First-principles data

Calculations on Ba2MnSe4 [Fmmm] with DFT (LDA) (remark: not the ground state) yield a density of states within about 0.4 eV of the Fermi level of 0.707 states/eV per atom and a largest spin moment on one atom of 3.181 μB.
With r2SCAN+rVV10, we obtain for Rb2AsHCl6 [Cm] an electron density of states mass of 1.9 m_e, an effective density of conduction states at 300 K of 6.8e+19 per cm³, a distance to the next conduction band of 0.54 eV, a hole mass of 2.3 m_e, a hole density of states mass of 3.6 m_e and an effective density of valence states at 300 K of 1.7e+20 per cm³.
With r2SCAN+U, we obtain for Ba2CuPtO6 [P-3m1] a field gradient Vzz (Ba) of 12.1 ×10²¹ V/m², a field gradient's asymmetry (Ba) of 0.00, a quadrupole coupling size (Ba) of 69.3 MHz, a highest NQR line (Ba) of 34.6 MHz, a field gradient Vzz (Cu) of 3.29 ×10²¹ V/m² and a field gradient's asymmetry (Cu) of 0.00.
Calculations on V3Si/Si(001), with interfacial Ga with DFT (r2SCAN) yield an interface energy of 1.12 J/m².
Calculations on a neutral La-site vacancy in LaSe2 [C2/m] (Se-rich limit, 24-atom supercell) with DFT (r2SCAN) yield a formation energy of 2.84 eV.
Calculations on RbKSn2As2 [P3m1] with r2SCAN+rVV10 yield a formation energy of -0.50 eV/atom.
With DFT (r2SCAN), we obtain for the 119Sn Mössbauer parameters of NaTiSn(PO4)3 [R3c] an isomer shift against CaSnO3 or SnO2 (Sn) of -0.37 mm/s, a quadrupole splitting (Sn) of -0.07 mm/s, a field gradient Vzz (Sn) of 0.87 ×10²¹ V/m² and a field gradient's asymmetry (Sn) of 0.00.
Calculations on a (130)-oriented surface of BaYAuTeSe2 [Cmcm] (top layer Au, then Ba, from the bulk band edges) with hybrid DFT (HSE06) yield a surface electron affinity of 2.48 eV.